{"formula": "BaF6Si", "sg": "Fm-3m, No. 225", "case": "+3% biaxial strain in the (001) plane", "xc": "PBEsol", "lowest optical phonon at the zone centre (negative if imaginary) [cm⁻¹]": 39.12, "mean electronic relative permittivity": 1.791, "long-wavelength refractive index (mean over directions)": 1.338, "birefringence (extraordinary less ordinary index)": 0.007}
{"formula": "Ba3Si5", "sg": "P-62m", "xc": "PET-OMAD-S (machine-learned potential)", "lowest optical phonon at the zone centre (negative if imaginary) [cm⁻¹]": 81.42}
{"formula": "TaNbAsP", "sg": "Pc", "case": "+0.5% biaxial strain in the (010) plane", "xc": "SevenNet-l3i5 (machine-learned potential)", "lowest optical phonon at the zone centre (negative if imaginary) [cm⁻¹]": 94.29}
{"formula": "Ag2Al2S3Se", "sg": "C2, No. 5", "xc": "r2SCAN", "lowest optical phonon at the zone centre (negative if imaginary) [cm⁻¹]": 29.91}
{"formula": "AgCu4La", "sg": "F-43m, No. 216", "xc": "PBEsol", "lowest optical phonon at the zone centre (negative if imaginary) [cm⁻¹]": 99.55, "electron-phonon coupling constant λ": 0.243, "electrons' mean free path at 300 K [nm]": 9.302}
{"formula": "Cd2HfO4", "sg": "C2/m, No. 12", "xc": "optB88-vdW", "lowest optical phonon at the zone centre (negative if imaginary) [cm⁻¹]": 53.96}
{"formula": "Ru3Si", "sg": "Fm-3m, No. 225", "xc": "HSE06", "lowest optical phonon at the zone centre (negative if imaginary) [cm⁻¹]": 208.0}
{"formula": "chalcopyrite As2SnZn", "sg": "I-42d, No. 122", "xc": "MACE-MPA-0 (machine-learned potential)", "lowest optical phonon at the zone centre (negative if imaginary) [cm⁻¹]": 64.03}
{"formula": "Mo3N4W", "sg": "P-3m1, No. 164", "xc": "MACE-MPA-0 (machine-learned potential)", "lowest optical phonon at the zone centre (negative if imaginary) [cm⁻¹]": 95.73}
{"formula": "Cl6Rb3Y", "sg": "R-3, No. 148", "case": "on the lattice of Rb3LaCl6", "xc": "PBEsol", "lowest optical phonon at the zone centre (negative if imaginary) [cm⁻¹]": 49.38}
{"formula": "MnAl", "sg": "Pm-3m", "case": "+2% biaxial strain in the (111) plane", "xc": "SevenNet-l3i5 (machine-learned potential)", "lowest optical phonon at the zone centre (negative if imaginary) [cm⁻¹]": 280.6}
{"formula": "AsCu3SSe3", "sg": "R3m, No. 160", "case": "at 1 GPa", "xc": "PET-MAD-S 1.6 (machine-learned potential)", "lowest optical phonon at the zone centre (negative if imaginary) [cm⁻¹]": 67.76}
{"formula": "I5In4Rb", "sg": "I4/m, No. 87", "case": "+1.5% biaxial strain in the (001) plane", "xc": "HSE06", "lowest optical phonon at the zone centre (negative if imaginary) [cm⁻¹]": 19.27}
{"formula": "ceria (CeO2)", "lab value": "thermal conductivity 11.7 W/(m K) (320 K)", "xc": "PET-OMat-S+D3(BJ) (machine-learned potential)", "lowest optical phonon at the zone centre (negative if imaginary) [cm⁻¹]": 275.3, "mean lattice thermal conductivity at 300 K [W/(m K)]": 14.38, "mean lattice thermal conductivity at 300 K with a single isotope of each element [W/(m K)]": 14.40}
{"formula": "VIr5", "sg": "P4/mmm", "case": "on the lattice of VPt5", "xc": "HSE06", "lowest optical phonon at the zone centre (negative if imaginary) [cm⁻¹]": 54.50}
{"formula": "MoN3Sc", "sg": "Ama2, No. 40", "case": "+4.5% biaxial strain in the (100) plane, other dimensions held", "xc": "MACE-MPA-0 (machine-learned potential)", "lowest optical phonon at the zone centre (negative if imaginary) [cm⁻¹]": -97.91}
{"formula": "Al2GaGeLa2", "sg": "P-6m2, No. 187", "case": "-0.5% biaxial strain in the (0001) plane", "xc": "PBEsol", "lowest optical phonon at the zone centre (negative if imaginary) [cm⁻¹]": 38.06}
{"formula": "PdZnZr4", "sg": "P4/mmm, No. 123", "xc": "PET-OMat-S (machine-learned potential)", "lowest optical phonon at the zone centre (negative if imaginary) [cm⁻¹]": 76.47}
{"formula": "LaRhH6", "sg": "R-3m", "xc": "HSE06", "lowest optical phonon at the zone centre (negative if imaginary) [cm⁻¹]": 79.42}
{"formula": "GeHfO4", "sg": "P2_12_12, No. 18", "xc": "PET-OMat-S (machine-learned potential)", "lowest optical phonon at the zone centre (negative if imaginary) [cm⁻¹]": 104.0, "mean lattice thermal conductivity at 300 K [W/(m K)]": 5.410, "mean lattice thermal conductivity at 300 K with a single isotope of each element [W/(m K)]": 5.441}
{"formula": "Fe2Si2Zr", "sg": "I4/mmm, No. 139", "xc": "SevenNet-l3i5 (machine-learned potential)", "lowest optical phonon at the zone centre (negative if imaginary) [cm⁻¹]": 133.0}
{"formula": "GeSi2Sn", "sg": "Pmm2, No. 25", "xc": "r2SCAN", "lowest optical phonon at the zone centre (negative if imaginary) [cm⁻¹]": 44.39}
{"formula": "3C-SiC", "sg": "F-43m", "case": "+1% biaxial strain in the (111) plane", "xc": "GFN1-xTB (tight binding)", "lowest optical phonon at the zone centre (negative if imaginary) [cm⁻¹]": 664.5}
{"formula": "BiNbO4", "sg": "Pbcn", "case": "on the lattice of BiVO4", "xc": "PBEsol", "lowest optical phonon at the zone centre (negative if imaginary) [cm⁻¹]": -47.27, "mean electronic relative permittivity": 6.502, "long-wavelength refractive index (mean over directions)": 2.550}
{"formula": "AlAsGa6Sb6", "sg": "Imm2, No. 44", "case": "+1% uniaxial strain along [100], other dimensions held", "xc": "r2SCAN", "lowest optical phonon at the zone centre (negative if imaginary) [cm⁻¹]": 41.18}
{"formula": "Al3PAs2", "sg": "Cmc21", "xc": "PET-OMat-S (machine-learned potential)", "lowest optical phonon at the zone centre (negative if imaginary) [cm⁻¹]": 78.11, "mean lattice thermal conductivity at 300 K [W/(m K)]": 34.77, "mean lattice thermal conductivity at 300 K with a single isotope of each element [W/(m K)]": 34.77}
{"formula": "AsBrCl2", "sg": "P1, No. 1", "case": "at 6 GPa", "xc": "PET-OMat-S+D3(BJ) (machine-learned potential)", "lowest optical phonon at the zone centre (negative if imaginary) [cm⁻¹]": 78.84}
{"formula": "Al3Cu2Sc", "sg": "P6/mmm, No. 191", "xc": "HSE06", "lowest optical phonon at the zone centre (negative if imaginary) [cm⁻¹]": 85.51}
{"formula": "Al2In3P2Sb3", "sg": "R3m, No. 160", "xc": "N12", "lowest optical phonon at the zone centre (negative if imaginary) [cm⁻¹]": 27.94}
{"formula": "ilmenite (FeO3Ti)", "xc": "MACE-MPA-0 (machine-learned potential)", "lowest optical phonon at the zone centre (negative if imaginary) [cm⁻¹]": 128.1}
{"formula": "AlCu3Ni2", "sg": "P3m1, No. 156", "xc": "r2SCAN", "lowest optical phonon at the zone centre (negative if imaginary) [cm⁻¹]": 69.66}
{"formula": "Cl6K2LaRb", "sg": "R3, No. 146", "case": "+4.5% uniaxial strain along [0001], other dimensions held", "xc": "PBEsol", "lowest optical phonon at the zone centre (negative if imaginary) [cm⁻¹]": 50.17, "mean electronic relative permittivity": 2.400, "long-wavelength refractive index (mean over directions)": 1.549, "birefringence (extraordinary less ordinary index)": -0.001}